DFT results

At the hybrid DFT (HSE06) level, the Pt–Na complex (Pt_Si–Naᵢ) in diamond cubic silicon (remark: shallow levels aren't counted) shows a highest stable q of 2 e and a minimum stable charge of -1 e.
At the hybrid DFT (HSE06) level, the O–vacancy complex (OS–VS) in 2H-molybdenum(IV) sulfide [P6₃/mmc, #194] (remark: shallow levels aren't counted) shows a highest stable q of 0 e and a minimum stable charge of -1 e.
At the hybrid DFT (HSE06) level, the Ta–Y complex (TaHf–YZr) in HfZrO₄ (HZO) [Pc, #7] (compositionally ordered alloy) (remark: shallow levels aren't counted) shows a highest stable q of 1 e.
According to hybrid DFT (HSE06), a gallium–nitrogen divacancy (VGa–VN) in wurtzite gallium(III) nitride [P6₃mc, #186] (remark: shallow levels aren't counted) has a highest stable q of 3 e and a minimum stable charge of -2 e.
According to hybrid DFT (HSE06), the Mo–vacancy complex (MoW–VSe) in 2H-tungsten diselenide (remark: shallow levels aren't counted) has a highest stable q of 0 e and a minimum stable charge of -1 e.
According to hybrid DFT (HSE06), the Ca–Zn complex (CaAl–ZnAl) in wurtzite aluminum nitride [P6₃mc, #186] (remark: shallow levels aren't counted) has a highest stable q of 1 e and a minimum stable charge of -2 e.
According to hybrid DFT (HSE06), the N–vacancy complex (NSe–VSe) in zinc blende ZnSe [F4̄3m, #216] (remark: shallow levels aren't counted) has a highest stable q of 1 e and a minimum stable charge of -1 e.
At the hybrid DFT (HSE06) level, B-site Mg (MgB) in h-boron nitride [P6₃/mmc, #194] (remark: shallow levels aren't counted) shows a highest stable q of 1 e and a minimum stable charge of -1 e.
At the hybrid DFT (HSE06) level, a vacancy of O next to a vacancy of O in alpha-quartz SiO2 [P3221] (remark: v_O–v_O(+4) may not be converged; shallow levels aren't counted) shows a highest stable q of 4 e.
At the hybrid DFT (HSE06) level, the vacancy–H complex (V_S–Hᵢ) in 2H-tungsten disulphide [P6₃/mmc, #194] (remark: shallow levels aren't counted) shows a highest stable q of 1 e and a minimum stable charge of -1 e.
At the hybrid DFT (HSE06) level, C on Si's site next to interstitial O in beta-Si3N4 [P63/m] (remark: C_Si–O_i(+2) can rearrange into a lower defect; C_Si–O_i can rearrange into a lower defect; the host may rearrange around C_Si–O_i(+2); shallow levels aren't counted) shows a highest stable q of 2 e.
According to hybrid DFT (HSE06), the Y–vacancy complex (YTi–VO) in anatase titania (remark: shallow levels aren't counted) has a highest stable q of 2 e.